## tetragonal Ag$_4$S$_4$Ti (space group No. 121)
r2SCAN+rVV10 results
total spin moment per formula unit: 0.00 μB

## fct CoPt
PBE results
net magnetic moment: 2.26 μB/formula unit

## monoclinic MoO$_8$V$_2$ (space group No. 11)
r2SCAN+rVV10 results
magnetic moment: 0.00 μB per formula unit

## NbMoSeTe3 (space group P3m1)
MS2 results
remark: doubtful: a missing or small moment may come from starting with too little spin, or none
net magnetic moment per formula unit: 0.00 μB

## tetragonal O$_4$PtV (space group No. 109)
PBE+U results
net moment: 0.00 μB per formula unit

## rhombohedral CoNi$_6$Pt (space group No. 166)
r2SCAN results
remark: another spin order may be lower
total spin moment: 6.21 μB per formula unit

## rhombohedral Cd$_2$Mg$_2$NaP$_3$ (space group No. 166)
PBEsol results
net moment: 0.00 μB/formula unit

## Mg4HfN4 (space group P-1)
r2SCAN results
total spin moment per formula unit: 0.00 μB

## TaVO4 (space group Cmmm)
vdW-DF results
remark: other calculations of this phase find no net moment
net moment per formula unit: 1.98 μB

## Mn$_2$Sc Laves phase
revPBE+D3 results
remark: in its own antiferromagnetic order
magnetic moment per formula unit: 0.00 μB

## Cu2MnSnTe4 (space group I-42m)
PBEsol results
remark: other calculations of this phase find no net moment
total spin moment: 4.59 μB per formula unit

## UAl3 (space group Pm-3m)
TM results
remark: not the ground state
net moment: 2.40 μB/formula unit